Simulation summary

## SiSn (space group P63mc)
PET-OMAD-S (machine-learned potential) results
unit cell volume (4 atoms): 107.5 Å³

## Li2Ge2S3 (space group C2/m)
PET-MAD-S 1.6 (machine-learned potential) results
volume of the conventional unit cell (Z = 2): 284.9 Å³

## orthorhombic C2CoCu (space group No. 38)
MACE-MPA-0 (machine-learned potential) results
unit cell volume (Z = 2): 65.28 Å³

## Cr3Si-type AlNb3
r2SCAN results
unit cell volume: 139.4 Å³
number of atoms in the cell: 8

## cubic GaPt2Sc (space group No. 225)
r2SCAN results
volume of the conventional unit cell: 258.4 Å³
number of atoms in the cell: 16

## Li2BiNbO6 (space group R-3)
AM05 results
unit cell volume (hexagonal axes, 30 atoms): 339.6 Å³
volume per atom: 11.32 Å³

## trigonal MoTaTi (space group No. 156)
PBEsol results
unit cell volume (3 atoms): 48.89 Å³

## orthorhombic Ba2MgSi (space group No. 38)
r2SCAN results
volume of the unit cell (8 atoms): 300.9 Å³

## tetragonal Al4C2SSe (space group No. 82)
PET-OMat-S (machine-learned potential) results
unit cell volume: 257.9 Å³
number of formula units Z: 2
volume per atom: 16.12 Å³

## tetragonal F2Pb2Te (space group No. 139)
r2SCANh results
unit cell volume: 226.0 Å³
number of atoms in the cell: 10

## rhombohedral H2KPtRb (space group No. 160)
MACE-MPA-0+D3(BJ) (machine-learned potential) results
unit cell volume (hexagonal axes, 15 atoms): 378.9 Å³
volume per atom: 25.26 Å³

## Sc4Si2N (space group I4/mmm)
PET-OMat-S (machine-learned potential) results
unit cell volume (Z = 2): 254.5 Å³